Simulation summary

compound; symmetry; case; theory; remark; result
Sr2V2O7; C2/m; p-type transport; r2SCAN+SOC; -; "Seebeck coefficient at 300 K and a carrier concentration of 1e+18 cm⁻³ 668 μV/K; Seebeck coefficient at 300 K and a carrier concentration of 1e+19 cm⁻³ 470 μV/K; Seebeck coefficient at 300 K and a carrier concentration of 1e+20 cm⁻³ 276 μV/K; Seebeck coefficient at 300 K and a carrier concentration of 1e+21 cm⁻³ 110 μV/K"
Ga4Sb3As; P-43m; V_As center, in the growth that favours it most; r2SCAN+rVV10 with HSE06 band edges; further charges may be stable; formation energy E_f of the defect with charge -3 for a Fermi level at the top of the valence band 4.45 eV
amorphous titanium-oxygen (33.3 at.% Ti and 66.7 at.% O); -; Co_i center; HSE06 hybrid DFT; "this method failed its lab check; a learned potential made the glass"; "standard deviation of the (+3/+2) charge transition level above the VBM across sites 0.10 eV; standard deviation of the (+2/+1) charge transition level above the VBM across sites 0.15 eV"
Sr3Rh2Au2Ge4; Immm; -; r2SCAN meta-GGA; -; "ε″ (interband, 3 eV) 8.8; ε″ (interband, 5 eV) 8.0"
L12 Pt3In; Pm-3m; (221) surface; r2SCAN meta-GGA; -; specific surface energy 1.6 J/m2
fergusonite LuNbO4; C2/c; -; r2SCAN meta-GGA; -; "electronic dielectric constant 4.62; ionic part of the relative permittivity 15.5; index of refraction (n) 2.15; n_max − n_min 0.123; reflectance R (hν < E_g) 0.133; electronic polarisability 9.29 Å³ per formula unit"
Y6Ni2Rh; Immm; -; r2SCAN meta-GGA; -; "ratio of absorption cross-section to particle volume for a small sphere suspended in water at wavelengths of 400 to 700 nm 17 μm²/μm³; ratio of absorption cross-section to particle volume for a small sphere suspended in water at wavelengths of 700 to 1350 nm 5.1 μm²/μm³"
La2CuTiSe5; Cmc21; -; r2SCAN meta-GGA; -; "closest Cu–Se contact distance 2.39 angstrom; closest Ti–Se contact distance 2.47 angstrom; closest La–Se contact distance 3.02 angstrom"
Ca2Ge (011)/TiPtSn (110) stack; -; -; r2SCAN+rVV10 with HSE06 band edges; -; "valence band offset E_v(Ca2Ge) − E_v(TiPtSn) 0.296 eV; conduction band offset E_c(Ca2Ge) − E_c(TiPtSn) -0.215 eV"
NaMo6Cl13; P-1; -; r2SCAN+U+rVV10; -; formation energy per atom -1.0 eV/atom
MgZn2O3; Fmmm; -; DFT-LDA; -; volume 9 Å3/atom
amorphous Al50Sr32Ti18 oxide; -; -; r2SCAN+rVV10; a learned potential made the glass; volumetric mass density 3.62 g/cm^3